Calculated properties

compound	space group	theory	result
Ti4Fe3Ir	P4/mmm	PET-OMat-S (machine-learned potential)	conventional cell volume 107.9 Å³; number of atoms in the cell 8
YPSe4	P-1	LDA	unit-cell volume (Z = 2) 301.5 Å³
zinc-blende GaSb	F-43m	PBE	cell volume V (8 atoms) 240.1 Å³
cubic germanium(II) telluride	-	LDA	unit cell volume (Z = 4) 200.0 Å³; volume per atom 25.00 Å³
ordered CdSe$_{0.5}$Te$_{0.5}$	P3m1, #156	PBEsol	volume of the unit cell (4 atoms) 124.7 Å³; volume per atom 31.17 Å³
BaRh5P2	Immm	r2SCAN	unit-cell volume (Z = 2) 262.2 Å³; volume per atom 16.39 Å³
ScCo$_{8}$Ni$_{3}$Ga$_{4}$	R$\bar{3}$m, #166	PBE	conventional cell volume (hexagonal axes) 572.2 Å³; number of atoms in the cell 48
ordered Hf$_{0.5}$Zr$_{0.25}$Ti$_{0.25}$O$_{2}$	Pmm2, #25	SevenNet-l3i5 (machine-learned potential)	cell volume 133.3 Å³; number of atoms in the cell 12
TaRuRhCu	Pmmm, #47	MACE-MPA-0 (machine-learned potential)	cell volume V (Z = 1) 57.05 Å³
MoRh$_{2}$	Cmcm, #63	r2SCAN	cell volume 170.0 Å³; number of atoms in the cell 12
Cs$_{2}$Ga$_{2}$As$_{2}$O	C2/m, #12	HSE06	unit cell volume 377.5 Å³; number of atoms in the cell 14
ZrGe (zirconium monogermanide)	P6$_{3}$/mmc, #194	PBEsol	cell volume V (Z = 2) 83.07 Å³
SnAs$_{4}$Se$_{7}$	P$\bar{3}$m1, #164	r2SCAN+rVV10	cell volume V (Z = 1) 283.2 Å³; volume per atom 23.60 Å³
AsS$_{3}$	C2, #5	r2SCAN+D4	volume of the unit cell (Z = 8) 844.5 Å³
ScGaI$_{6}$	R3, #146	r2SCAN+rVV10	unit cell volume (hexagonal axes, Z = 3) 887.0 Å³
KCuO	I4/mmm, #139	r2SCAN+U+rVV10	unit cell volume 458.9 Å³; number of formula units Z 8; volume per atom 19.12 Å³
BaMoSbO$_{6}$	P312, #149	PET-OMat-S (machine-learned potential)	volume of the conventional unit cell (9 atoms) 146.6 Å³
CsMg$_{2}$Au$_{2}$	I4/mmm, #139	PBE	cell volume V (10 atoms) 314.6 Å³
La$_{2}$Ni$_{4}$PtGe$_{3}$	P$\bar{4}$m2, #115	r2SCAN	unit cell volume (10 atoms) 171.9 Å³; volume per atom 17.19 Å³
TaMo$_{2}$AlB$_{8}$	P6/mmm, #191	PET-OMAD-S (machine-learned potential)	cell volume V 104.2 Å³; number of formula units Z 1; volume per atom 8.680 Å³
Cd2Zr3O8	C2/m	SevenNet-0 (machine-learned potential)	volume of the conventional unit cell (26 atoms) 385.1 Å³
AsTe$_{2}$	C2, #5	rev-vdW-DF2	unit cell volume (Z = 4) 359.0 Å³
OsGaAl	Fdd2, #43	r2SCAN	unit cell volume (24 atoms) 334.1 Å³
In3Bi2	P-3m1	MACE-MPA-0 (machine-learned potential)	unit cell volume (5 atoms) 169.9 Å³
RbCO	I4/mmm	r2SCAN	volume of the conventional unit cell 221.3 Å³; number of formula units Z 4; volume per atom 18.44 Å³
SnSb2Te	R-3m	r2SCAN+rVV10	conventional cell volume (hexagonal axes) 768.5 Å³; number of formula units Z 6
Y$_{4}$Os$_{2}$N	Fd$\bar{3}$m, #227	r2SCAN	cell volume (Z = 16) 2199 Å³
Cu$_{3}$Al	Pmmn, #59	SevenNet-0 (machine-learned potential)	unit-cell volume (Z = 2) 99.31 Å³
InGaS$_{3}$	R$\bar{3}$, #148	MACE-MPA-0 (machine-learned potential)	cell volume V (hexagonal axes, 30 atoms) 620.0 Å³
PbHg2SeS2	R3m	HSE06+D3	conventional cell volume (hexagonal axes, Z = 3) 475.9 Å³
Li3Cr3SiO8	P2/m	r2SCAN+U	volume of the conventional unit cell 135.6 Å³; number of atoms in the cell 15
Cs3CdO2(NO3)	P-1	r2SCAN	unit cell volume 451.0 Å³; number of formula units Z 2; volume per atom 22.55 Å³